{"compound": "CuNi₃MnO₅", "space_group": "Cm, #8", "method": "r2SCAN+U", "energy of formation [eV/atom]": -1.3}
{"compound": "In₅GaSe₄S₂", "space_group": "Cm, #8", "system": "freestanding sheet, 1L", "method": "PET-OMat-S+D3(BJ) (machine-learned potential)", "cleavage energy [J/m2]": 0.3}